Computed values

Q: What does DFT (r2SCAN) give for YIn2CrS6 [R3]?
A: The volume of the unit cell (hexagonal axes) is 651.3 Å³ and the number of atoms in the cell is 30.

Task: estimate the DFT (r2SCAN) result for Ba5Au2Ge2 [Cmce].
Answer: cell volume (36 atoms) 1286 Å³

Q: What does DFT (r2SCAN) give for antiperovskite Tb3InN?
A: The unit cell volume (Z = 1) is 112.3 Å³.

Task: estimate the DFT-PBEsol result for GeSi [Fm-3m].
Answer: volume of the unit cell 138.9 Å³ and number of formula units Z 4

Q: What does DFT-PBEsol give for YPtGe3 [I4mm]?
A: The conventional cell volume (10 atoms) is 191.2 Å³.

Q: What does r²SCANh give for Ag6(TeO6)(O2) [P-1]?
A: The cell volume is 227.0 Å³ and the number of atoms in the cell is 15.

Task: estimate the DFT-PBEsol result for CoPtNi3Al5 [I4mm].
Answer: unit cell volume 487.0 Å³ and number of formula units Z 4

Task: estimate the optB86b-vdW result for titanite-type CaSi2O5 [C2/c].
Answer: unit-cell volume (Z = 4) 324.8 Å³

Task: estimate the DFT (r2SCAN) result for Pd2Ag2Ga [Fmmm].
Answer: unit cell volume 312.4 Å³, number of formula units Z 4 and volume per atom 15.62 Å³

Q: What does DFT (r2SCAN) give for ordered Mg0.5Cd0.5Se [R3m]?
A: The unit cell volume (hexagonal axes, 12 atoms) is 330.2 Å³.

Task: estimate the DFT (r2SCAN) result for germanium disulfide [I-42d].
Answer: unit cell volume (Z = 16) 2315 Å³ and volume per atom 48.23 Å³

Q: What does r²SCAN+rVV10 give for carbon monoxide [Fm-3m]?
A: The unit cell volume is 61.53 Å³, the number of atoms in the cell is 8 and the volume per atom is 7.691 Å³.